[r2SCAN] hardystonite (ZnCa2Si2O7), neutral zinc monovacancy, under zinc-rich conditions: change of net moment = 0.0 μB
[r2SCAN+rVV10] AcY2Tl3Te6 (C2/m): energy above hull = 18 meV/atom, cohesive energy = 4.15 eV/atom, density = 6.86 g/cm³, formation energy with spin-orbit coupling = -1.223 eV/atom